We ran r²SCAN on Ba2SmNbO6 (Fm-3m) and found that its shortest Nb–O bond length is 1.99 angstrom, its shortest Sm–O bond length is 2.29 angstrom and its shortest Ba–O bond length is 3.03 angstrom. We ran r²SCAN on Ti2VAuN (P4/mmm) and found that its density of states at the Fermi level is 0.49 per eV per atom. We ran r²SCAN on the (01-11) surface plane of Na2ThF6 (P321) (a half-occupied layer of F termination above F and F) and found that its occupied surface-state energy referenced to the valence band top is 0.64 eV and its directionally averaged tensile surface stress is 0.1 N/m. We ran r2SCAN+rVV10 on LaMnTe4 (P4/nmm) and found that its width of the transparency window above the lowest plasmon is 0.00 eV, its photon-energy span of the hyperbolic band is 1.64 eV, its chroma is 17, its CIELAB lightness is 55, its CIELAB red–green component is 13 and its b* color value (+ yellow, − blue) is -11. When Na5Mg10In4GaTe20 (P2_1) is calculated with r2SCAN+rVV10, the mass per unit volume is 4.06 g/cm^3, the energy relative to competing phases is 23 meV per atom and the cohesive energy E_c is 3.03 eV/atom. We ran r²SCAN on Mg5Pt (Cmcm) and found that its mean Bader basin volume V_Bader of Mg is 15.5 Å3 and its mean Bader basin volume V_Bader of Pt is 48.8 Å3. Experimentally, RhI3 (C2/m) has a density of 6.4 g/cm³ and a formation enthalpy of -40 kcal/mol (298 K). We ran r2SCAN+rVV10 on RhI3 (C2/m) and found that its formation energy relative to the convex hull is 0.0 meV per atom, its cohesive energy E_c is 2.90 eV/atom, its mass per unit volume is 6.17 g/cm^3 and its spin-orbit-corrected formation energy per atom is -0.342 eV/atom. We ran r²SCAN on ScTaRh2Sb2 (Pmn2_1) and found that its average QTAIM charge of Sc is 1.59 e, its average QTAIM charge of Ta is 1.45 e, its average QTAIM charge of Rh is -1.28 e and its average QTAIM charge of Sb is -0.24 e. When Ba2Mg6AgGa (R-3m) is calculated with r²SCAN, the V_zz at the Ba nucleus is -6.12 ×10²¹ V/m², the electric field gradient asymmetry η at the barium nucleus is 0.00, the Ba quadrupolar coupling constant C_Q (absolute value) is 34.9 MHz, the highest-frequency Ba NQR line is 17.5 MHz, the V_zz at the Mg nucleus is -1.91 ×10²¹ V/m² and the electric field gradient asymmetry η at the magnesium nucleus is 0.11. When Ta4Rh5Ir4 (I4/m) is calculated with r²SCAN, the density of states at the Fermi level is 0.65 per eV per atom. We ran HSE06 on interstitial Ti in amorphous LaAlO3 (mean over sites) (remark: this method failed its lab check; a learned potential made the glass) and found that its (3+/0) thermodynamic transition level above the valence band edge is 4.17 eV and its (3+/0) thermodynamic transition level below the conduction band edge is 1.09 eV. When Fe2NiAl4 (I4/mmm) is calculated with r²SCAN, the real part of the dielectric constant at a wavelength of 633 nm is -7.0 and the imaginary part of the dielectric function at 633 nm is 21. When substitutional rhodium on the vanadium site in tetragonal LaVO4 is calculated with r2SCAN, against HSE06's band edges, the donor ionization energy is 2.81 eV, the energy of the defect's acceptor level (E_VBM = 0) is 2.95 eV, the distance of the deepest charge transition level from the closer band edge is 1.77 eV, the defect luminescence band maximum is 2.03 eV and the classical barrier for nonradiative carrier capture is 1.31 eV. When amorphous Si45N55 (2.986 g/cc) is calculated with r²SCAN (remark: a learned potential made the glass), the static relative permittivity is 8.481. We ran r²SCAN on Ca5Au2Zn (I4/mcm) and found that its heat of formation is -0.55 eV/atom. When Cs2ZnSiTe4 (I-42m) is calculated with r²SCAN (remark: without LO-TO splitting), the highest Γ-point phonon frequency is 353 1/cm. We ran r2SCAN+rVV10 on Tl2ThTe3 (C2/m) and found that its net magnetization is 0.00 μB per atom. We ran r2SCAN with HSE06 band edges on Zn on Y's site in Y2ZnO4 (C2/m) (site 4i at 0.11 0 0.45) and found that its PL band width W(300 K) for electron capture by the 0 state is 0.70 eV. When Ba3HoRu2O9 (P6_3/mmc) is calculated with r2SCAN and HSE06, the wavenumber ν̃ of the most intense IR line is 603 1/cm, the I_IR of the strongest band is 4245 km/mol, the total infrared intensity is 16621 km/mol and the wavenumber of the highest-lying longitudinal polar phonon is 735 1/cm. We ran r²SCAN on ZrMo2O8 (Pmn21) (-2% uniaxial strain along [001]) and found that its total (electronic + ionic) dielectric constant is 11.6. When a (101)-oriented film of NiCuIn4 (t_film ≈ 7 Å, surface ∥ parent {111}_cubic) is calculated with GGA-PBEsol, the density of states N(E) averaged over approximately E_F ± 0.2 eV is 0.507 states/eV per atom. When substitutional lithium on the cadmium site in MgCd3Te4 (Amm2) (Wyck. 4e, frac. coords 0.5 0.25 0.25, defect's lowest-energy growth limit) is calculated with r2SCAN+rVV10 with HSE06 band edges, the formation energy in the +1 charge state with the Fermi level at the valence band maximum is 1.26 eV, the formation energy in the 0 charge state with the Fermi level at the valence band maximum is 1.11 eV and the formation energy in the -1 charge state with the Fermi level at the valence band maximum is 1.18 eV. We ran MS2 on HfZrNb2Ga2 (P4/mmm) and found that its density of states N(E) averaged over approximately E_F ± 0.4 eV is 0.762 states/eV per atom. We ran HSE06 on In2GaAuO6 (P-1) and found that its computed VBM–CBM gap is 3.04 eV. We ran r2SCAN with HSE06 band edges on a magnesium-on-tin antisite defect in dolomite-type MgSn(BO3)2 (remark: further charges may be stable) and found that its PL band width W(300 K) for electron capture by the -1 state is 0.87 eV. When hexagonal Li3Sb (P6_3/mmc) is calculated with r²SCAN, the energy offset between the first and second valence bands is 0.00 eV. When WO2F2 (Cc) is calculated with r2SCAN+rVV10, the heat of formation is -2.64 eV/atom. When BaP4Te2 (Pnma) is calculated with r2SCAN+rVV10, the root mean square displacement (RMSD) of Ba along the crystallographic a axis at 298 K is 0.128 angstrom, the u_rms(Ba) along b at 298 K is 0.114 angstrom, the Ba c-axis RMS displacement at 298 K is 0.115 angstrom, the root mean square displacement (RMSD) of P along the crystallographic a axis at 298 K is 0.102 angstrom, the u_rms(P) along b at 298 K is 0.088 angstrom and the P c-axis RMS displacement at 298 K is 0.110 angstrom. When Ba2CuSi2O7 (P-42_1m) is calculated with r2SCAN and HSE06 (remark: signs depend on the cell's orientation), the piezoelectric matrix element d14 (strain-charge form) is 5.0 pC/N and the piezoelectric matrix element d36 (strain-charge form) is -0.7 pC/N. We ran r²SCAN on Pt4AuIn (P2_1/m) and found that its volume-normalised absorption cross-section of a small spherical particle in water over 400–700 nm is 18 μm²/μm³ and its volume-normalised absorption cross-section of a small spherical particle in water over 700–1350 nm is 4.0 μm²/μm³. We ran r2SCAN+rVV10 on AsON (Pmn2_1) and found that its heat of formation is -0.24 eV/atom. When C11H16BrN (P2_1) is calculated with r2SCAN+rVV10, the formation energy relative to the convex hull is 148 meV per atom, the cohesive energy E_c is 4.54 eV/atom and the mass per unit volume is 1.49 g/cm^3.